1. Bi1 Ca2 Nb1 O6 (space group Amm2): MACE-MPA-0 (machine-learned potential) unit cell volume (20 atoms) 444.2 Å³, volume per atom 22.21 Å³